compound & space group & case & theory & electron work function [eV] \\
\hline
orthorhombic Sr3NiCu2(010) surface & Pnma & non-spin-polarized & r²SCAN & 2.7 \\